Simulation summary

Within DFT-r2SCAN, Ca2GeP2 (#36) is found to have a frequency of the most intense Raman mode of 204 1/cm, a strongest Raman peak area as % of total spectral area of 13, an absolute Raman efficiency of the dominant peak of 4100 ×10⁻⁹ per cm per sr, a combined scattering efficiency of all Raman-active modes of 32000 ×10⁻⁹ per cm per sr and a directionally averaged high-frequency permittivity of 11.14.

InLa3S6 (#36) was studied in r²SCAN+rVV10 and r²SCAN, where its frequency of the most intense Raman mode equals 313 1/cm, its strongest Raman peak area as % of total spectral area equals 11, its absolute Raman efficiency of the dominant peak equals 280 ×10⁻⁹ per cm per sr, its combined scattering efficiency of all Raman-active modes equals 2500 ×10⁻⁹ per cm per sr and its directionally averaged high-frequency permittivity equals 5.83.

Within DFT-r2SCAN, MoO8SiY2 (#82) is found to have a frequency of the most intense Raman mode of 896 1/cm, a strongest Raman peak area as % of total spectral area of 58, an absolute Raman efficiency of the dominant peak of 960 ×10⁻⁹ per cm per sr, a combined scattering efficiency of all Raman-active modes of 1700 ×10⁻⁹ per cm per sr and a directionally averaged high-frequency permittivity of 4.30.

Within DFT-r2SCAN, CrLa2O6 (#15) is found to have a frequency of the most intense Raman mode of 922 1/cm, a strongest Raman peak area as % of total spectral area of 39, an absolute Raman efficiency of the dominant peak of 1500 ×10⁻⁹ per cm per sr, a combined scattering efficiency of all Raman-active modes of 3800 ×10⁻⁹ per cm per sr and a directionally averaged high-frequency permittivity of 4.56.

Ba4Nb2O12W (#160) was studied in DFT-r2SCAN, where its frequency of the most intense Raman mode equals 766 1/cm, its strongest Raman peak area as % of total spectral area equals 24, its absolute Raman efficiency of the dominant peak equals 320 ×10⁻⁹ per cm per sr, its combined scattering efficiency of all Raman-active modes equals 1300 ×10⁻⁹ per cm per sr and its directionally averaged high-frequency permittivity equals 4.60.

Within DFT-r2SCAN, Cu2CdSiSe4 (Pmn21) is found to have a frequency of the most intense Raman mode of 215 1/cm, a strongest Raman peak area as % of total spectral area of 45, an absolute Raman efficiency of the dominant peak of 5800 ×10⁻⁹ per cm per sr, a combined scattering efficiency of all Raman-active modes of 13000 ×10⁻⁹ per cm per sr and a directionally averaged high-frequency permittivity of 8.15.

Within DFT-r2SCAN, Ba3B6O11(OH)2 (Pc) is found to have a frequency of the most intense Raman mode of 3051 1/cm, a strongest Raman peak area as % of total spectral area of 10, an absolute Raman efficiency of the dominant peak of 13 ×10⁻⁹ per cm per sr, a combined scattering efficiency of all Raman-active modes of 130 ×10⁻⁹ per cm per sr and a directionally averaged high-frequency permittivity of 2.83.

CuInS4Si (#82) was studied in DFT-r2SCAN, where its frequency of the most intense Raman mode equals 295 1/cm, its strongest Raman peak area as % of total spectral area equals 59, its absolute Raman efficiency of the dominant peak equals 4700 ×10⁻⁹ per cm per sr, its combined scattering efficiency of all Raman-active modes equals 8000 ×10⁻⁹ per cm per sr and its directionally averaged high-frequency permittivity equals 6.22.

Within DFT-r2SCAN, BaGe2O7Zr (#5) is found to have a frequency of the most intense Raman mode of 717 1/cm, a strongest Raman peak area as % of total spectral area of 14, an absolute Raman efficiency of the dominant peak of 54 ×10⁻⁹ per cm per sr, a combined scattering efficiency of all Raman-active modes of 390 ×10⁻⁹ per cm per sr and a directionally averaged high-frequency permittivity of 3.54.

Within DFT-r2SCAN, GeO6ScTa (#102) is found to have a frequency of the most intense Raman mode of 638 1/cm, a strongest Raman peak area as % of total spectral area of 18, an absolute Raman efficiency of the dominant peak of 98 ×10⁻⁹ per cm per sr, a combined scattering efficiency of all Raman-active modes of 550 ×10⁻⁹ per cm per sr and a directionally averaged high-frequency permittivity of 4.60.

BaBiO6SbSr (#146) was studied in DFT-r2SCAN, where its frequency of the most intense Raman mode equals 680 1/cm, its strongest Raman peak area as % of total spectral area equals 51, its absolute Raman efficiency of the dominant peak equals 850 ×10⁻⁹ per cm per sr, its combined scattering efficiency of all Raman-active modes equals 1700 ×10⁻⁹ per cm per sr and its directionally averaged high-frequency permittivity equals 4.76.